Computed values

[DFT (r2SCAN)] CsCaHfF7 in Cmcm: conduction-band density-of-states effective mass = 1.1 m_0, conduction band effective density of states N_c at 300 K = 3e+19 per cm³, energy distance from the lowest conduction band to the next = 0.13 eV, hole mass = 15 m_0, m_h* (DOS) = 18 m_0, VB effective density of states at 300 K = 1.9e+21 per cm³
[r2SCAN+U] SrYCr2O8 in F222, No. 22: conduction-band density-of-states effective mass = 2.4 m_0, conduction band effective density of states N_c at 300 K = 9.1e+19 per cm³, splitting between the lowest CB and the next like-spin CB = 0.20 eV, energy separation to the opposite-spin conduction band minimum = 0.17 eV, hole mass = 8.6 m_0, m_h* (DOS) = 12 m_0
[r2SCAN+rVV10] ZnGa2S4 in R-3m, No. 166: conduction-band density-of-states effective mass = 0.23 m_0, conduction band effective density of states N_c at 300 K = 2.7e+18 per cm³, energy distance from the lowest conduction band to the next = 0.50 eV, hole mass = 0.99 m_0, m_h* (DOS) = 7.4 m_0, VB effective density of states at 300 K = 5.1e+20 per cm³
[DFT (r2SCAN)] Ca6EuO(PO4)4 in R-3m, No. 166: conduction-band density-of-states effective mass = 0.39 m_0, conduction band effective density of states N_c at 300 K = 6e+18 per cm³, splitting between the lowest CB and the next like-spin CB = 1.08 eV, energy separation to the opposite-spin conduction band minimum = 0.14 eV, m_h* (DOS) = 21 m_0, VB effective density of states at 300 K = 2.4e+21 per cm³
[r2SCAN+U] CsMo3O8 in P-3m1, No. 164: conduction-band density-of-states effective mass = 5.2 m_0, conduction band effective density of states N_c at 300 K = 3e+20 per cm³, splitting between the lowest CB and the next like-spin CB = 0.09 eV, hole mass = 2.9 m_0, m_h* (DOS) = 7.2 m_0, VB effective density of states at 300 K = 4.8e+20 per cm³
[r2SCAN+rVV10] Rb3Ca2Br2Cl5 in I4/mmm, No. 139: conduction-band density-of-states effective mass = 0.42 m_0, conduction band effective density of states N_c at 300 K = 6.8e+18 per cm³, energy distance from the lowest conduction band to the next = 0.33 eV, hole mass = 6.9 m_0, m_h* (DOS) = 10 m_0, VB effective density of states at 300 K = 8.3e+20 per cm³
[DFT (r2SCAN)] Li2BaZrS4 in I-42m, No. 121: conduction-band density-of-states effective mass = 2.5 m_0, conduction band effective density of states N_c at 300 K = 1e+20 per cm³, energy distance from the lowest conduction band to the next = 0.16 eV, hole mass = 1.3 m_0, m_h* (DOS) = 1.2 m_0, VB effective density of states at 300 K = 3.3e+19 per cm³
[DFT (r2SCAN)] β-CaAlF5: conduction-band density-of-states effective mass = 0.58 m_0, conduction band effective density of states N_c at 300 K = 1.1e+19 per cm³, energy distance from the lowest conduction band to the next = 1.28 eV, hole mass = 14 m_0, m_h* (DOS) = 14 m_0, VB effective density of states at 300 K = 1.3e+21 per cm³
[DFT (r2SCAN)] BaPd2O3 in I41/amd: conduction-band density-of-states effective mass = 3.7 m_0, conduction band effective density of states N_c at 300 K = 1.8e+20 per cm³, energy distance from the lowest conduction band to the next = 0.43 eV, hole mass = 2.5 m_0, m_h* (DOS) = 4.1 m_0, VB effective density of states at 300 K = 2.1e+20 per cm³
[DFT (r2SCAN)] CdBeO2 in Pna21, No. 33: conduction-band density-of-states effective mass = 0.34 m_0, conduction band effective density of states N_c at 300 K = 4.9e+18 per cm³, energy distance from the lowest conduction band to the next = 3.16 eV, hole mass = 1.9 m_0, m_h* (DOS) = 4.2 m_0, VB effective density of states at 300 K = 2.2e+20 per cm³
[r2SCAN+rVV10] CsSbP2S7 in C2: conduction-band density-of-states effective mass = 3.0 m_0, conduction band effective density of states N_c at 300 K = 1.3e+20 per cm³, energy distance from the lowest conduction band to the next = 0.14 eV, hole mass = 3.2 m_0, m_h* (DOS) = 6.8 m_0, VB effective density of states at 300 K = 4.5e+20 per cm³
[DFT (r2SCAN)] Ag2CrV2S6 in C2/m, No. 12: conduction-band density-of-states effective mass = 3.9 m_0, conduction band effective density of states N_c at 300 K = 1.9e+20 per cm³, splitting between the lowest CB and the next like-spin CB = 0.06 eV, hole mass = 2.1 m_0, m_h* (DOS) = 3.8 m_0, VB effective density of states at 300 K = 1.9e+20 per cm³
[DFT (r2SCAN)] GaGeO3 in P-31m, No. 162: conduction-band density-of-states effective mass = 0.30 m_0, conduction band effective density of states N_c at 300 K = 4.1e+18 per cm³, energy distance from the lowest conduction band to the next = 3.14 eV, hole mass = 0.94 m_0, m_h* (DOS) = 1.9 m_0, VB effective density of states at 300 K = 6.5e+19 per cm³
[DFT (r2SCAN)] ordered Cs0.5Rb0.5CuF4 in I-4, No. 82: conduction-band density-of-states effective mass = 3.5 m_0, conduction band effective density of states N_c at 300 K = 1.6e+20 per cm³, energy distance from the lowest conduction band to the next = 0.01 eV, hole mass = 35 m_0, m_h* (DOS) = 37 m_0, VB effective density of states at 300 K = 5.6e+21 per cm³
[DFT (r2SCAN)] SrMg2O3 in Immm, No. 71: conduction-band density-of-states effective mass = 0.43 m_0, conduction band effective density of states N_c at 300 K = 7.1e+18 per cm³, energy distance from the lowest conduction band to the next = 1.64 eV, hole mass = 1.1 m_0, m_h* (DOS) = 1.3 m_0, VB effective density of states at 300 K = 3.6e+19 per cm³
[DFT (r2SCAN)] K2Ca(SeO3)2 in R-3m, No. 166: conduction-band density-of-states effective mass = 7.9 m_0, conduction band effective density of states N_c at 300 K = 5.6e+20 per cm³, energy distance from the lowest conduction band to the next = 0.32 eV, hole mass = 5.4 m_0, m_h* (DOS) = 13 m_0, VB effective density of states at 300 K = 1.2e+21 per cm³
[r2SCAN+rVV10] Cs5AuO2(CO3) in Pmm2, No. 25: conduction-band density-of-states effective mass = 1.5 m_0, conduction band effective density of states N_c at 300 K = 4.5e+19 per cm³, energy distance from the lowest conduction band to the next = 1.35 eV, hole mass = 2.2 m_0, m_h* (DOS) = 5.1 m_0, VB effective density of states at 300 K = 2.9e+20 per cm³
[r2SCAN+U] Li3CeBr6 in C2, No. 5: conduction-band density-of-states effective mass = 29 m_0, conduction band effective density of states N_c at 300 K = 3.9e+21 per cm³, splitting between the lowest CB and the next like-spin CB = 0.00 eV, energy separation to the opposite-spin conduction band minimum = 0.85 eV, m_h* (DOS) = 26 m_0, VB effective density of states at 300 K = 3.3e+21 per cm³
[r2SCAN+U] Li2TiVO4 in P2/m: conduction-band density-of-states effective mass = 2.1 m_0, conduction band effective density of states N_c at 300 K = 7.7e+19 per cm³, splitting between the lowest CB and the next like-spin CB = 0.63 eV, hole mass = 4.1 m_0, m_h* (DOS) = 7.4 m_0, VB effective density of states at 300 K = 5.1e+20 per cm³
[DFT (r2SCAN)] RbInSiO4 in P31c, No. 159: conduction-band density-of-states effective mass = 0.49 m_0, conduction band effective density of states N_c at 300 K = 8.5e+18 per cm³, energy distance from the lowest conduction band to the next = 1.18 eV, hole mass = 6.0 m_0, m_h* (DOS) = 8.6 m_0, VB effective density of states at 300 K = 6.3e+20 per cm³
[r2SCAN+rVV10] Rb3Pr3P4S16 in P-1, No. 2: conduction-band density-of-states effective mass = 8.5 m_0, conduction band effective density of states N_c at 300 K = 6.2e+20 per cm³, energy distance from the lowest conduction band to the next = 0.07 eV, hole mass = 3.3 m_0, m_h* (DOS) = 3.9 m_0, VB effective density of states at 300 K = 2e+20 per cm³
[DFT (r2SCAN)] Ag2Sc2SnS6 in C2/m, No. 12: conduction-band density-of-states effective mass = 1.7 m_0, conduction band effective density of states N_c at 300 K = 5.7e+19 per cm³, energy distance from the lowest conduction band to the next = 1.06 eV, hole mass = 0.80 m_0, m_h* (DOS) = 1.4 m_0, VB effective density of states at 300 K = 4.2e+19 per cm³
[r2SCAN+rVV10] RbGdHgS3 in Cmcm, No. 63: conduction-band density-of-states effective mass = 0.37 m_0, conduction band effective density of states N_c at 300 K = 5.6e+18 per cm³, splitting between the lowest CB and the next like-spin CB = 0.54 eV, hole mass = 1.6 m_0, m_h* (DOS) = 2.6 m_0, VB effective density of states at 300 K = 1.1e+20 per cm³
[r2SCAN+U] Rb2NaCeBr6 in P21/c, No. 14: conduction-band density-of-states effective mass = 23 m_0, conduction band effective density of states N_c at 300 K = 2.8e+21 per cm³, splitting between the lowest CB and the next like-spin CB = 0.00 eV, energy separation to the opposite-spin conduction band minimum = 0.87 eV, m_h* (DOS) = 22 m_0, VB effective density of states at 300 K = 2.7e+21 per cm³